C1 Co4 Eu1 [P6/mmm] was studied in PBE+U (remark: another spin order may be lower), where its total spin moment per formula unit equals 3.13 μB. Within r2SCAN, Fe1 P1 Sc1 [Pnma] is found to have a total spin moment per formula unit of 2.01 μB. Cu7 Fe1 O32 V8 [C2/m] was studied in HSE06+D3 (remark: the magnetic order is undecided), where its total spin moment per formula unit equals 5.00 μB. Ir8 La1 Sr3 [R3m] was studied in r2SCAN, where its total spin moment per formula unit equals 1.60 μB. Nb2 O6 Pb1 [C2/c] was studied in HSE06, where its total spin moment per formula unit equals 0.00 μB. Within PBE, La4 Ni1 O1 S6 [P6_3mc] (remark: another spin order may be lower) is found to have a total spin moment per formula unit of 2.00 μB. Within r2SCAN+U, Ca1 Cu3 O4 [Pm-3n] is found to have a total spin moment per formula unit of 0.00 μB. Within r2SCAN, O5 Pb1 Pd2 Ti1 [P2_1/c] is found to have a total spin moment per formula unit of 0.00 μB. In2 Ni4 O12 Rh1 Ru1 [P1] was studied in r2SCAN, where its total spin moment per formula unit equals 3.0 μB. Mn1 Ni7 [Cmmm] was studied in optPBE-vdW (remark: another spin order may be lower), where its total spin moment per formula unit equals 7.13 μB. Ti3VO8 [Cm] was studied in PBEsol (remark: another spin order may be lower), where its total spin moment per formula unit equals 1.00 μB. Cr1 F6 In1 Rb2 [Fm-3m] was studied in PBE+U, where its total spin moment per formula unit equals 0.00 μB. Within r2SCAN, ThCr2Si2-type HoFe2Si2 [I4/mmm] (remark: doubtful: it relaxed to a cell whose proportions differ from the given one's by over 8%) is found to have a total spin moment per formula unit of 9.00 μB. KLaFe2O6 [P4/mmm] was studied in r2SCAN, where its total spin moment per formula unit equals 0.00 μB. ScMgP8 [C2] was studied in PBEsol, where its total spin moment per formula unit equals 0.00 μB. Hg1 S2 Sc4 [Cmcm] was studied in r2SCAN, where its total spin moment per formula unit equals 0.00 μB. Within HSE06+D3, F1 Mo2 Nb1 O8 [P2_1/m] is found to have a total spin moment per formula unit of 0.00 μB. Mg4 P2 Po1 [Fd-3m] was studied in r2SCANh, where its total spin moment per formula unit equals 0.00 μB. Within r2SCAN, ThPdAl [P-62m] is found to have a total spin moment per formula unit of 0.00 μB. Within rev-vdW-DF2, B4 Cr3 [Immm] is found to have a total spin moment per formula unit of 0.00 μB. Within r2SCAN+rVV10, Ag2 Hg1 Zn2 [R-3m] is found to have a total spin moment per formula unit of 0.00 μB. Ga3 P2 Si5 [Pmm2] was studied in PBEsol, where its total spin moment per formula unit equals 0.00 μB. Al1 Ni1 Rh1 [P3m1] was studied in r2SCAN (remark: doubtful; another spin order may be lower), where its total spin moment per formula unit equals 0.88 μB. Pt2 Se1 Te2 [R-3m] was studied in r2SCAN+rVV10, where its total spin moment per formula unit equals 0.00 μB. Within r2SCAN, Bi1 In2 Na1 [P4/mmm] is found to have a total spin moment per formula unit of 0.00 μB. CdCoO2 [P4/mmm] was studied in HSE12s (remark: another spin order may be lower), where its total spin moment per formula unit equals 3.0 μB. Within mBEEF, Co3 Ir1 Ru1 [R3m] (remark: another spin order may be lower) is found to have a total spin moment per formula unit of 6.54 μB. Within r2SCAN, TiVO4 [Pnc2] is found to have a total spin moment per formula unit of 1.00 μB. Fe1 Rh2 W1 [P4/mmm] was studied in r2SCAN, where its total spin moment per formula unit equals 2.0 μB. Li1 Rh1 Si1 Zn1 [F-43m] was studied in r2SCAN, where its total spin moment per formula unit equals 0.00 μB. Br1 Nd1 S1 [P2_1/c] was studied in r2SCAN+D4 (remark: 4f moments left out), where its total spin moment per formula unit equals 0.00 μB. Rb5I4Br [Amm2] was studied in r2SCAN+rVV10, where its total spin moment per formula unit equals 0.00 μB.